Computed values

Within DFT-r2SCAN, Y₂Pd₃Hg₅Te₂ in Amm2 is found to have a unit cell volume of 1094 Å³ and a number of formula units Z of 4.

Within r2SCAN+rVV10, W in Im3̄m is found to have a volume of the conventional unit cell of 31.79 Å³ and a number of atoms in the cell of 2.

Ta₂ReS₂Se₄ in P3m1 was studied in r2SCAN+D3(BJ), where its unit cell volume (Z = 1) equals 192.4 Å³ and its volume per atom equals 21.37 Å³.

Within MS1, Ti₂Cd in P6₃/mmc is found to have a unit cell volume of 110.7 Å³ and a number of formula units Z of 2.